Calculated properties

Q: What does DFT (LDA) give for SnMg$_2$S$_4$ [P$\bar{3}$m1]?
A: The conventional cell volume (Z = 2) is 291.3 Å³ and the volume per atom is 20.81 Å³.

Task: estimate the DFT-r2SCAN result for tetragonal LiYO2 [I41/amd].
Answer: volume of the unit cell 204.2 Å³ and number of formula units Z 4

Task: estimate the DFT-PBEsol result for ZnCu$_2$Sc$_3$ [P4/mmm].
Answer: unit-cell volume 102.1 Å³ and number of formula units Z 1

Task: estimate the DFT-r2SCAN result for IrInScO$_6$ [P321].
Answer: cell volume 322.9 Å³ and number of atoms in the cell 27

Task: estimate the DFT-r2SCAN result for LaPaO4 [Fd-3m].
Answer: volume of the conventional unit cell 1356 Å³ and number of atoms in the cell 96

Q: What does PET-OMat-S (machine-learned potential) give for GaAlY$_6$N$_2$ [Fm$\bar{3}$m]?
A: The conventional cell volume is 863.8 Å³, the number of formula units Z is 4 and the volume per atom is 21.60 Å³.

Q: What does DFT-r2SCAN give for CoMn$_5$V$_4$ [P4/m]?
A: The volume of the unit cell (10 atoms) is 128.9 Å³ and the volume per atom is 12.89 Å³.

Task: estimate the DFT-HSE06 result for RhLa$_2$Se [R$\bar{3}$m].
Answer: cell volume V (hexagonal axes, Z = 3) 331.1 Å³